DFT results

formula  space group  theory  result
Ti8Si2C3N  Cm  HSE  volume of the conventional unit cell 345.6 Å³; number of formula units Z 2
NaIrS2  #166  r²SCAN  conventional cell volume (hexagonal axes) 213.0 Å³; number of formula units Z 3